When the point defect $\mathrm{Pb_{Ga}}$ in tetragonal Pt$_{5}$GaP (space group No. 123) (1 in 4) is calculated with DFT (r2SCAN), the substitution energy is 1.8 eV.
We ran DFT (r2SCAN) on Ca5Rh2Zn5 (space group C2/m) and found that its C$_{abs}$/V of a small sphere in water (400–700 nm) is 27 μm²/μm³ and its C$_{abs}$/V of a small sphere in water (700–1350 nm) is 6.4 μm²/μm³.
We ran DFT (r2SCAN) on monoclinic Au$_{4}$InGe (space group No. 12) and found that its EFG tensor eigenvalue V$_{zz}$ for In is 12.7 ×10²¹ V/m², its electric field gradient asymmetry η at the indium nucleus is 0.71, its size of the In NMR quadrupolar coupling C$_{Q}$ is 237 MHz, its In NQR frequency ν$_{NQR}$ (highest line) is 37.8 MHz, its EFG tensor eigenvalue V$_{zz}$ for Ge is -7.34 ×10²¹ V/m² and its electric field gradient asymmetry η at the germanium nucleus is 0.96.
We ran DFT (r2SCAN) on cubic ordered Cs$_{0.5}$Rb$_{0.5}$Cd$_{0.5}$Zn$_{0.5}$F$_{3}$ (space group No. 216) (remark: doubtful) and found that its harmonic mean of the directional hole effective masses is 1.104 m_e.
We ran hybrid DFT (HSE06) on rhombohedral CGe$_{2}$Si$_{5}$ (space group No. 160) and found that its calculated electronic band gap is 0.0 eV.
We ran DFT (r2SCAN) on trigonal K$_{3}$Mg$_{2}$CdH$_{9}$ (space group No. 164) and found that its E(VB) − E(VB−1) is 1.26 eV.
We ran DFT (r2SCAN) on cubic ZrMoFe$_{4}$ (space group No. 216) and found that its CIELAB lightness is 82, its CIE 1976 a* coordinate is -1, its b* is 2 and its CIELAB chroma C* is 2.
We ran DFT (r2SCAN) on the (111) surface of Th2C (space group Fd-3m) and found that its surface formation energy is 1.0 J/m^2.